Computed values

compound & symmetry & theory & result \\
\hline
Ac1 Pt2 Th1 & R-3m & r2SCAN meta-GGA & energy above the convex hull 0.0 meV atom⁻¹; atomization energy per atom 6.50 eV atom⁻¹; DOS at EF 0.37 per eV per atom; γ_bare 3.48 mJ/(mol K²); ρ 12.65 g/cm³; heat of formation with spin-orbit effects included -1.261 eV atom⁻¹ \\
Al3 Si1 Sr2 & Pmm2 & r2SCAN meta-GGA & energy above the convex hull 13 meV atom⁻¹; atomization energy per atom 3.55 eV atom⁻¹; DOS at EF 0.31 per eV per atom; γ_bare 4.44 mJ/(mol K²); ρ 2.95 g/cm³ \\
Al3 Ge2 Sc3 Zn1 & P-62m & r2SCAN meta-GGA & energy above the convex hull 6 meV atom⁻¹; atomization energy per atom 4.18 eV atom⁻¹; DOS at EF 0.48 per eV per atom; γ_bare 10.26 mJ/(mol K²); ρ 4.48 g/cm³ \\
Cu1 Ga2 Zr2 & C2/m & r2SCAN meta-GGA & energy above the convex hull 6 meV atom⁻¹; atomization energy per atom 4.78 eV atom⁻¹; DOS at EF 0.40 per eV per atom; γ_bare 4.75 mJ/(mol K²); ρ 7.32 g/cm³ \\
ordered Au3In0.5Al0.5 & C2/m & r2SCAN meta-GGA & energy above the convex hull 49 meV atom⁻¹; atomization energy per atom 3.47 eV atom⁻¹; DOS at EF 0.32 per eV per atom; γ_bare 3.00 mJ/(mol K²); ρ 15.13 g/cm³; heat of formation with spin-orbit effects included -0.158 eV atom⁻¹ \\
As1 Au1 La4 Se2 & P2/m & r2SCAN+rVV10 & energy above the convex hull 71 meV atom⁻¹; atomization energy per atom 5.42 eV atom⁻¹; DOS at EF 0.69 per eV per atom; γ_bare 13.04 mJ/(mol K²); ρ 7.06 g/cm³; heat of formation with spin-orbit effects included -1.785 eV atom⁻¹ \\
Al4 Pt1 Sc1 & Cmcm & r2SCAN meta-GGA & energy above the convex hull 99 meV atom⁻¹; atomization energy per atom 4.72 eV atom⁻¹; DOS at EF 0.29 per eV per atom; γ_bare 4.08 mJ/(mol K²); ρ 5.54 g/cm³; heat of formation with spin-orbit effects included -0.708 eV atom⁻¹ \\
Ir1 Pd1 Zr4 & P4/mcc & r2SCAN meta-GGA & energy above the convex hull 22 meV atom⁻¹; atomization energy per atom 6.27 eV atom⁻¹; DOS at EF 1.04 per eV per atom; γ_bare 14.76 mJ/(mol K²); ρ 9.08 g/cm³; heat of formation with spin-orbit effects included -0.607 eV atom⁻¹ \\
In5 Ni1 Zr2 & P42/mnm & r2SCAN meta-GGA & energy above the convex hull 0.0 meV atom⁻¹; atomization energy per atom 3.90 eV atom⁻¹; DOS at EF 0.36 per eV per atom; γ_bare 6.72 mJ/(mol K²); ρ 7.90 g/cm³ \\
Ba1 Ga1 Zn2 & Amm2 & r2SCAN meta-GGA & energy above the convex hull 59 meV atom⁻¹; atomization energy per atom 2.27 eV atom⁻¹; DOS at EF 0.45 per eV per atom; γ_bare 4.24 mJ/(mol K²); ρ 5.88 g/cm³ \\
Cu1 Mn1 Sn2 Te5 & Cmc21 & r2SCAN+rVV10 & energy above the convex hull 87 meV atom⁻¹; atomization energy per atom 3.21 eV atom⁻¹; DOS at EF 0.49 per eV per atom; γ_bare 10.44 mJ/(mol K²); ρ 6.53 g/cm³; heat of formation with spin-orbit effects included -0.200 eV atom⁻¹ \\
Ba2 Si5 Sr2 Zn3 & P-6m2 & r2SCAN meta-GGA & energy above the convex hull 34 meV atom⁻¹; atomization energy per atom 3.43 eV atom⁻¹; DOS at EF 0.29 per eV per atom; γ_bare 8.2 mJ/(mol K²); ρ 4.35 g/cm³ \\
Cu1 Ni5 Rh6 & Immm & r2SCAN meta-GGA & energy above the convex hull 56 meV atom⁻¹; atomization energy per atom 4.93 eV atom⁻¹; DOS at EF 1.06 per eV per atom; γ_bare 30.1 mJ/(mol K²); ρ 10.77 g/cm³ \\
La3 Pt5 Zn6 & Pmmn & r2SCAN meta-GGA & energy above the convex hull 21 meV atom⁻¹; atomization energy per atom 4.36 eV atom⁻¹; DOS at EF 0.54 per eV per atom; γ_bare 17.8 mJ/(mol K²); ρ 11.1 g/cm³; heat of formation with spin-orbit effects included -0.842 eV atom⁻¹ \\
In5 Mg1 Sn4 & P4/mmm & r2SCAN meta-GGA & energy above the convex hull 124 meV atom⁻¹; atomization energy per atom 2.59 eV atom⁻¹; DOS at EF 0.48 per eV per atom; γ_bare 11.3 mJ/(mol K²); ρ 6.79 g/cm³; heat of formation with spin-orbit effects included 0.085 eV atom⁻¹ \\
Cs1 I6 Np1 & R-3m & r2SCAN+rVV10 & energy above the convex hull 91 meV atom⁻¹; atomization energy per atom 2.91 eV atom⁻¹; DOS at EF 0.36 per eV per atom; γ_bare 6.88 mJ/(mol K²); ρ 5.11 g/cm³; heat of formation with spin-orbit effects included -1.107 eV atom⁻¹ \\